DFT results

With r2SCAN with spin–orbit coupling, we obtain for hole-type charge carriers in SnHgCu₂Se₂S₂ in Fmm2 (remark: The undoped crystal's own electrons and holes change the coefficient by 10 μV/K or more up to 10¹⁹ per cm³ at 300 K, up to 10²⁰ at 600 K and up to 10²⁰ at 900 K, and the second set's often at heavier doping and lower temperature too. Those values, of which some even have their sign reversed, hang on the gap, and on giving electrons and holes the same relaxation time. r2SCAN usually makes a gap too narrow. HSE06 gives these bands a gap of 0.54 eV) a thermopower at 600 K for a doping level of 1e+18 cm⁻³ of -57 μV K⁻¹, a thermopower at 600 K for a doping level of 1e+19 cm⁻³ of 7 μV K⁻¹, a thermopower at 600 K for a doping level of 1e+20 cm⁻³ of 244 μV K⁻¹ and a thermopower at 600 K for a doping level of 1e+21 cm⁻³ of 122 μV K⁻¹.
With r2SCAN with spin–orbit coupling, we obtain for n-type carriers in Sn₂SiS₄ in P2₁/c a thermopower at 600 K for a doping level of 1e+18 cm⁻³ of -672 μV K⁻¹, a thermopower at 600 K for a doping level of 1e+19 cm⁻³ of -474 μV K⁻¹, a thermopower at 600 K for a doping level of 1e+20 cm⁻³ of -278 μV K⁻¹ and a thermopower at 600 K for a doping level of 1e+21 cm⁻³ of -95 μV K⁻¹.
With r2SCAN with spin–orbit coupling, we obtain for hole-type charge carriers in BiYTeO₆ in P3̄1c a thermopower at 600 K for a doping level of 1e+18 cm⁻³ of 519 μV K⁻¹, a thermopower at 600 K for a doping level of 1e+19 cm⁻³ of 323 μV K⁻¹, a thermopower at 600 K for a doping level of 1e+20 cm⁻³ of 150 μV K⁻¹ and a thermopower at 600 K for a doping level of 1e+21 cm⁻³ of 68 μV K⁻¹.
Calculations on hole-type charge carriers in ZrBa₅N₄F₂ in Amm2 with HSE06 with spin–orbit coupling yield a thermopower at 600 K for a doping level of 1e+18 cm⁻³ of 656 μV K⁻¹, a thermopower at 600 K for a doping level of 1e+19 cm⁻³ of 458 μV K⁻¹, a thermopower at 600 K for a doping level of 1e+20 cm⁻³ of 262 μV K⁻¹ and a thermopower at 600 K for a doping level of 1e+21 cm⁻³ of 109 μV K⁻¹.